First-principles data

Compound; Space group; Functional; Result
W3Mo5N8; P-3m1; PET-OMAD-S (machine-learned potential); "cell volume V 158.5 Å³; number of atoms in the cell 16"
KLiTlSb; R3m, rhombohedral; PBEsol; "cell volume V (hexagonal axes) 376.8 Å³; number of atoms in the cell 12"
TaMoN2; P-3m1, trigonal; SevenNet-l3i5 (machine-learned potential); cell volume V (Z = 1) 43.67 Å³
CsK2Br3; I4/mmm, tetragonal; HSEsol; "cell volume V 477.1 Å³; number of formula units Z 2; volume per atom 39.76 Å³"
Pb2ZrTiO6; P4/mmm; r2SCAN; "cell volume V 133.4 Å³; number of atoms in the cell 10"
ZrCo3; Cmcm, orthorhombic; r2SCAN; "cell volume V 218.7 Å³; number of formula units Z 4"
CuGa7; Fm-3m, cubic; PBEsol; cell volume V (Z = 4) 526.9 Å³
Mg2GaCrN4; Pmn2_1, orthorhombic; r2SCAN; "cell volume V 187.7 Å³; number of formula units Z 2; volume per atom 11.73 Å³"
NiCrO2; P21/m; r2SCAN; "cell volume V 86.80 Å³; number of formula units Z 2; volume per atom 10.85 Å³"
Nb2RuIr; P4/mmm, tetragonal; r2SCAN; "cell volume V 63.36 Å³; number of formula units Z 1"
CaGeIn4O8; R3m, rhombohedral; PBEsol; "cell volume V (hexagonal axes, Z = 3) 579.1 Å³; volume per atom 13.79 Å³"
Pb2Zr11N10; R-3m, rhombohedral; r2SCAN; "cell volume V (hexagonal axes) 972.9 Å³; number of atoms in the cell 69; volume per atom 14.10 Å³"